Calculated properties

When CmHO (F-43m) is calculated with DFT-r2SCAN, the energy separation to the next valence band of the same spin is 0.00 eV.